Simulation summary

Q: What does CHGNet 0.3.0 (machine-learned potential) give for monoclinic Pt$_{4}$GeSi$_{3}$ [Pm, #6] (remark: doubtful: it relaxed to a cell whose proportions differ from the given one's by over 8%)?
A: The unit cell volume is 130.2 Å³ and the number of formula units Z is 1.